At the r²SCAN+U level, the (010) face of monoclinic Co₃Fe(PO₄)₄ (space group Pm, #6) (top layer 2 O, then Co₂P₂O₄, from the bulk band edges) shows a surface ionization potential (IP) of 8.90 eV. At the hybrid DFT (HSE06) level, the (011̄8) face of rhombohedral ordered In₀.₅Ga₀.₅As₀.₅P₀.₅ (space group R3m, #160) (top layer InP, then GaAs, from the bulk band edges) shows a surface ionization potential (IP) of 4.97 eV. At the r²SCAN+rVV10 level, the (102) face of orthorhombic BaLa₂S₄ (space group Pnma, #62) (top layer BaS, then Ba, from the bulk band edges) shows a surface ionization potential (IP) of 4.84 eV. According to r²SCAN+rVV10, the (0001) surface of BaMgPbAs2 (space group R-3m) has a surface ionization potential (IP) of 3.94 eV. At the r²SCAN+rVV10 level, the (100) face of orthorhombic Sr₅In₂P₆ (space group Pbam, #55) (top layer Sr, then P and P, from the bulk band edges) shows a surface ionization potential (IP) of 3.72 eV. According to DFT (r2SCAN), the (112̄0) face of wurtzite ZnS (space group P6₃mc, #186) (top layer ZnS, then ZnS, from the bulk band edges) has a surface ionization potential (IP) of 6.30 eV. Experiment gives ZnS (phase not stated) a surface ionisation energy of 7.5 eV. According to hybrid DFT (HSE06), the (001) surface of Sr2Ti6O13 (space group C2/m) (ending in Sr (out of SrTi) over O, from the bulk band edges) has a surface ionization potential (IP) of 3.08 eV. At the r²SCAN+rVV10 level, the (101) face of tetragonal BaAu₂S₂ (space group I4₁/amd, #141) (top layer a half-occupied layer of Au, then BaS, from the bulk band edges) shows a surface ionization potential (IP) of 4.51 eV.